[PET-MAD, harmonic (on a structure that the potential relaxed and DFT didn't)] BaCu₅S₄ (space group Cm): MLIP ratio of the top to the bottom of the first phonon gap (1 if gapless) = 1.09, ZPE (MLIP) = 31.2 meV atom⁻¹, MLIP vibrational entropy S_vib at 298 K = 358 J/(mol K), constant-volume heat capacity C_V at 298 K (MLIP, harmonic approximation) = 233 J/(mol K)
[a learned potential, harmonic, on a structure that the potential relaxed and DFT didn't] NaLiZrF6 (space group P-31m), element: Li: MLIP ratio of the top to the bottom of the first phonon gap (1 if gapless) = 1.02, ZPE (MLIP) = 51.8 meV atom⁻¹, MLIP vibrational entropy S_vib at 298 K = 213.3 J/(mol K), MLIP-predicted mean lithium phonon frequency = 308 cm⁻¹, MLIP-predicted per-axis RMS thermal displacement of Li atoms at 298 K = 0.135 angstrom
[a learned potential, harmonic, on a structure that the potential relaxed and DFT didn't] Na5LiB6O12 (space group C2), element: Li: MLIP ratio of the top to the bottom of the first phonon gap (1 if gapless) = 1.02, ZPE (MLIP) = 100.3 meV atom⁻¹, MLIP vibrational entropy S_vib at 298 K = 418 J/(mol K), MLIP-predicted mean lithium phonon frequency = 268 cm⁻¹, MLIP-predicted per-axis RMS thermal displacement of Li atoms at 298 K = 0.179 angstrom
[PET-OMat, harmonic (on a structure that the potential relaxed and DFT didn't)] BaMoSi₂O₆ (space group I4/m): MLIP ratio of the top to the bottom of the first phonon gap (1 if gapless) = 1.03, ZPE (MLIP) = 79.7 meV atom⁻¹, MLIP vibrational entropy S_vib at 298 K = 195 J/(mol K), constant-volume heat capacity C_V at 298 K (MLIP, harmonic approximation) = 175 J/(mol K)
[PET-MAD, harmonic (on a structure that the potential relaxed and DFT didn't)] Ti₂CuH₃ (space group P4/nmm), element: H: MLIP ratio of the top to the bottom of the first phonon gap (1 if gapless) = 3.57, ZPE (MLIP) = 129.1 meV atom⁻¹, MLIP vibrational entropy S_vib at 298 K = 94.2 J/(mol K), constant-volume heat capacity C_V at 298 K (MLIP, harmonic approximation) = 77.4 J/(mol K), MLIP-predicted mean hydrogen phonon frequency = 1194 cm⁻¹
[PET-OMat, harmonic (on a structure that the potential relaxed and DFT didn't)] TaH (space group P4/nmm), element: H: MLIP ratio of the top to the bottom of the first phonon gap (1 if gapless) = 4.87, ZPE (MLIP) = 122.3 meV atom⁻¹, MLIP vibrational entropy S_vib at 298 K = 40.0 J/(mol K), constant-volume heat capacity C_V at 298 K (MLIP, harmonic approximation) = 26.8 J/(mol K), MLIP-predicted mean hydrogen phonon frequency = 1186 cm⁻¹, MLIP-predicted per-axis RMS thermal displacement of H atoms at 298 K = 0.133 angstrom
[a learned potential, harmonic, on a structure that the potential relaxed and DFT didn't] tetragonal TlInSe₂, element: Tl: MLIP ratio of the top to the bottom of the first phonon gap (1 if gapless) = 1.24, ZPE (MLIP) = 20.0 meV atom⁻¹, MLIP vibrational entropy S_vib at 298 K = 189.6 J/(mol K), MLIP-predicted mean thallium phonon frequency = 41 cm⁻¹, MLIP-predicted per-axis RMS thermal displacement of Tl atoms at 298 K = 0.176 angstrom
[a learned potential, harmonic, on a structure that the potential relaxed and DFT didn't] PrYPd₂ (space group Fm3̄m): MLIP ratio of the top to the bottom of the first phonon gap (1 if gapless) = 1.06, ZPE (MLIP) = 16.7 meV atom⁻¹, MLIP vibrational entropy S_vib at 298 K = 193.6 J/(mol K)
[a learned potential, harmonic, on a structure that the potential relaxed and DFT didn't] RbInSe₂ (space group I4/mcm): MLIP ratio of the top to the bottom of the first phonon gap (1 if gapless) = 1.23, ZPE (MLIP) = 22.1 meV atom⁻¹, MLIP vibrational entropy S_vib at 298 K = 171.6 J/(mol K)
[PET-MAD, harmonic (on a structure that the potential relaxed and DFT didn't)] BaHg₂Tl₂ (space group I4/mmm), element: Ba: MLIP ratio of the top to the bottom of the first phonon gap (1 if gapless) = 1.18, ZPE (MLIP) = 10.2 meV atom⁻¹, MLIP vibrational entropy S_vib at 298 K = 309.5 J/(mol K), constant-volume heat capacity C_V at 298 K (MLIP, harmonic approximation) = 124.0 J/(mol K), MLIP-predicted mean barium phonon frequency = 55 cm⁻¹, MLIP-predicted per-axis RMS thermal displacement of Ba atoms at 298 K = 0.165 angstrom
[PET-MAD, harmonic (on a structure that the potential relaxed and DFT didn't)] ZnBeSe₂ (space group Cm): MLIP ratio of the top to the bottom of the first phonon gap (1 if gapless) = 1.69, ZPE (MLIP) = 44.0 meV atom⁻¹, MLIP vibrational entropy S_vib at 298 K = 113.6 J/(mol K), constant-volume heat capacity C_V at 298 K (MLIP, harmonic approximation) = 87.2 J/(mol K)
[PET-MAD, harmonic (on a structure that the potential relaxed and DFT didn't)] Ni₅Al₄As (space group P4/mmm): MLIP ratio of the top to the bottom of the first phonon gap (1 if gapless) = 1.26, ZPE (MLIP) = 37.8 meV atom⁻¹, MLIP vibrational entropy S_vib at 298 K = 298 J/(mol K), constant-volume heat capacity C_V at 298 K (MLIP, harmonic approximation) = 227 J/(mol K)
[PET-MAD, harmonic (on a structure that the potential relaxed and DFT didn't)] Ti₃Ga₄ (space group I4/mmm): MLIP ratio of the top to the bottom of the first phonon gap (1 if gapless) = 1, ZPE (MLIP) = 33.5 meV atom⁻¹, MLIP vibrational entropy S_vib at 298 K = 224.0 J/(mol K), constant-volume heat capacity C_V at 298 K (MLIP, harmonic approximation) = 162.4 J/(mol K)
[PET-MAD, harmonic (on a structure that the potential relaxed and DFT didn't)] TlYSe₂ (space group R3̄m): MLIP ratio of the top to the bottom of the first phonon gap (1 if gapless) = 1, ZPE (MLIP) = 19.4 meV atom⁻¹, MLIP vibrational entropy S_vib at 298 K = 184.4 J/(mol K), constant-volume heat capacity C_V at 298 K (MLIP, harmonic approximation) = 97.2 J/(mol K)
[PET-OMat, harmonic (on a structure that the potential relaxed and DFT didn't)] Cd₃Fe(SO₄)₄ (space group Pm), element: Fe: MLIP ratio of the top to the bottom of the first phonon gap (1 if gapless) = 1.38, ZPE (MLIP) = 82.5 meV atom⁻¹, MLIP vibrational entropy S_vib at 298 K = 509 J/(mol K), constant-volume heat capacity C_V at 298 K (MLIP, harmonic approximation) = 410 J/(mol K), MLIP-predicted mean iron phonon frequency = 147 cm⁻¹
[a learned potential, harmonic, on a structure that the potential relaxed and DFT didn't] WTeO₆ (space group R3̄), element: Te: MLIP ratio of the top to the bottom of the first phonon gap (1 if gapless) = 1.17, ZPE (MLIP) = 77.6 meV atom⁻¹, MLIP vibrational entropy S_vib at 298 K = 134.4 J/(mol K), MLIP-predicted mean tellurium phonon frequency = 260 cm⁻¹, MLIP-predicted per-axis RMS thermal displacement of Te atoms at 298 K = 0.054 angstrom
[a learned potential, harmonic, on a structure that the potential relaxed and DFT didn't] TiIrGe (space group Pnma), element: Ge: MLIP ratio of the top to the bottom of the first phonon gap (1 if gapless) = 1, ZPE (MLIP) = 33.9 meV atom⁻¹, MLIP vibrational entropy S_vib at 298 K = 95.1 J/(mol K), MLIP-predicted mean germanium phonon frequency = 221 cm⁻¹, MLIP-predicted per-axis RMS thermal displacement of Ge atoms at 298 K = 0.069 angstrom
[a learned potential, harmonic, on a structure that the potential relaxed and DFT didn't] CrFe₂SnGe₂ (space group Cmmm): MLIP ratio of the top to the bottom of the first phonon gap (1 if gapless) = 1, ZPE (MLIP) = 35.3 meV atom⁻¹, MLIP vibrational entropy S_vib at 298 K = 183.6 J/(mol K)
[a learned potential, harmonic, on a structure that the potential relaxed and DFT didn't] Ta₂FeNiH₆ (space group Amm2), element: H: MLIP ratio of the top to the bottom of the first phonon gap (1 if gapless) = 1.54, ZPE (MLIP) = 135.0 meV atom⁻¹, MLIP vibrational entropy S_vib at 298 K = 149 J/(mol K), MLIP-predicted mean hydrogen phonon frequency = 1100 cm⁻¹, MLIP-predicted per-axis RMS thermal displacement of H atoms at 298 K = 0.142 angstrom
[PET-MAD, harmonic (on a structure that the potential relaxed and DFT didn't)] LiScSe2 (space group P3m1), element: Li: MLIP ratio of the top to the bottom of the first phonon gap (1 if gapless) = 1.03, ZPE (MLIP) = 35.0 meV atom⁻¹, MLIP vibrational entropy S_vib at 298 K = 126.0 J/(mol K), constant-volume heat capacity C_V at 298 K (MLIP, harmonic approximation) = 92.0 J/(mol K), MLIP-predicted mean lithium phonon frequency = 292 cm⁻¹, MLIP-predicted per-axis RMS thermal displacement of Li atoms at 298 K = 0.148 angstrom
[a learned potential, harmonic, on a structure that the potential relaxed and DFT didn't] CaCo4O5 (space group Pbcn): MLIP ratio of the top to the bottom of the first phonon gap (1 if gapless) = 1.25, ZPE (MLIP) = 58.9 meV atom⁻¹, MLIP vibrational entropy S_vib at 298 K = 216 J/(mol K)
[a learned potential, harmonic, on a structure that the potential relaxed and DFT didn't] CsSrAs (space group P4/nmm), element: Sr: MLIP ratio of the top to the bottom of the first phonon gap (1 if gapless) = 1, ZPE (MLIP) = 17.0 meV atom⁻¹, MLIP vibrational entropy S_vib at 298 K = 149.4 J/(mol K), MLIP-predicted mean strontium phonon frequency = 115 cm⁻¹, MLIP-predicted per-axis RMS thermal displacement of Sr atoms at 298 K = 0.126 angstrom
[a learned potential, harmonic, on a structure that the potential relaxed and DFT didn't] RbK₂LiS₂O₈ (space group P3̄m1), element: Li: MLIP ratio of the top to the bottom of the first phonon gap (1 if gapless) = 1.44, ZPE (MLIP) = 79.1 meV atom⁻¹, MLIP vibrational entropy S_vib at 298 K = 329 J/(mol K), MLIP-predicted mean lithium phonon frequency = 198 cm⁻¹
[PET-MAD, harmonic (on a structure that the potential relaxed and DFT didn't)] ordered Zr₀.₅Ti₀.₅Te₂ (space group P3̄m1): MLIP ratio of the top to the bottom of the first phonon gap (1 if gapless) = 1, ZPE (MLIP) = 21.2 meV atom⁻¹, MLIP vibrational entropy S_vib at 298 K = 128.7 J/(mol K), constant-volume heat capacity C_V at 298 K (MLIP, harmonic approximation) = 72.6 J/(mol K)
[PET-MAD, harmonic (on a structure that the potential relaxed and DFT didn't)] CdBe3Te4 (space group I-42m): MLIP ratio of the top to the bottom of the first phonon gap (1 if gapless) = 1.91, ZPE (MLIP) = 41.0 meV atom⁻¹, MLIP vibrational entropy S_vib at 298 K = 255.2 J/(mol K), constant-volume heat capacity C_V at 298 K (MLIP, harmonic approximation) = 176.0 J/(mol K)
[PET-OMat, harmonic, on a structure that the potential relaxed and DFT didn't] LaHg₃ (space group P6₃/mmc): MLIP ratio of the top to the bottom of the first phonon gap (1 if gapless) = 1, ZPE (MLIP) = 10.8 meV atom⁻¹, MLIP vibrational entropy S_vib at 298 K = 237.6 J/(mol K)
[PET-MAD, harmonic (on a structure that the potential relaxed and DFT didn't)] CsAlCl₄ (space group I4̄): MLIP ratio of the top to the bottom of the first phonon gap (1 if gapless) = 1.38, ZPE (MLIP) = 31.8 meV atom⁻¹, MLIP vibrational entropy S_vib at 298 K = 248.4 J/(mol K), constant-volume heat capacity C_V at 298 K (MLIP, harmonic approximation) = 136.8 J/(mol K)
[a learned potential, harmonic, on a structure that the potential relaxed and DFT didn't] Nb₃Mo₃BeSn₂ (space group P6̄2m), element: Sn: MLIP ratio of the top to the bottom of the first phonon gap (1 if gapless) = 2.25, ZPE (MLIP) = 40.6 meV atom⁻¹, MLIP vibrational entropy S_vib at 298 K = 261.0 J/(mol K), MLIP-predicted mean tin phonon frequency = 161 cm⁻¹, MLIP-predicted per-axis RMS thermal displacement of Sn atoms at 298 K = 0.065 angstrom
[a learned potential, harmonic, on a structure that the potential relaxed and DFT didn't] Na₃LiBe₂F₈ (space group P2₁/c), element: Li: MLIP ratio of the top to the bottom of the first phonon gap (1 if gapless) = 1.05, ZPE (MLIP) = 64.5 meV atom⁻¹, MLIP vibrational entropy S_vib at 298 K = 294 J/(mol K), MLIP-predicted mean lithium phonon frequency = 324 cm⁻¹, MLIP-predicted per-axis RMS thermal displacement of Li atoms at 298 K = 0.144 angstrom
[a learned potential, harmonic, on a structure that the potential relaxed and DFT didn't] NiHgIn₄ (space group Cmmm): MLIP ratio of the top to the bottom of the first phonon gap (1 if gapless) = 1.14, ZPE (MLIP) = 18.7 meV atom⁻¹, MLIP vibrational entropy S_vib at 298 K = 290.4 J/(mol K)
[PET-MAD, harmonic (on a structure that the potential relaxed and DFT didn't)] La₃HgN (space group Imma): MLIP ratio of the top to the bottom of the first phonon gap (1 if gapless) = 1.26, ZPE (MLIP) = 21.5 meV atom⁻¹, MLIP vibrational entropy S_vib at 298 K = 232.0 J/(mol K), constant-volume heat capacity C_V at 298 K (MLIP, harmonic approximation) = 120.0 J/(mol K)
[PET-OMAD, harmonic (on a structure that the potential relaxed and DFT didn't)] IrZn (space group C2/m), element: Zn: MLIP ratio of the top to the bottom of the first phonon gap (1 if gapless) = 1, ZPE (MLIP) = 28.0 meV atom⁻¹, MLIP vibrational entropy S_vib at 298 K = 70.6 J/(mol K), constant-volume heat capacity C_V at 298 K (MLIP, harmonic approximation) = 47.6 J/(mol K), MLIP-predicted mean zinc phonon frequency = 172 cm⁻¹, MLIP-predicted per-axis RMS thermal displacement of Zn atoms at 298 K = 0.076 angstrom